TaV3Ir2Co4 (Pmn2_1); SevenNet-0 (machine-learned potential); unit cell volume (Z = 2) 258.2 Å³; volume per atom 12.91 Å³
UNi2Ge2 (I4/mmm); r2SCAN meta-GGA; unit cell volume 161.4 Å³; number of formula units Z 2
Co2FeAl (Fm-3m); SevenNet-0 (machine-learned potential); unit cell volume 185.6 Å³; number of formula units Z 4
Mn4Co3Ni (I4/mmm); GGA-PBEsol; unit cell volume 181.1 Å³; number of atoms in the cell 16
Ni2AuCuIn2 (P-6m2); r2SCAN+rVV10; unit cell volume 92.11 Å³; number of atoms in the cell 6; volume per atom 15.35 Å³
HfNiGe (F-43m); r2SCAN+rVV10; unit cell volume (Z = 4) 195.2 Å³; volume per atom 16.27 Å³
Li2Cd5 (C2/c); r2SCAN meta-GGA; unit cell volume 546.8 Å³; number of formula units Z 4; volume per atom 19.53 Å³
Y3Sc2InN6 (P4/mmm); r2SCAN meta-GGA; unit cell volume 160.0 Å³; number of formula units Z 1